First-principles data

1. ZrCdCu [P-6m2]: PBEsol (remark: doubtful) c-axis ρ_e-ph at 300 K 18.42 micro-ohm cm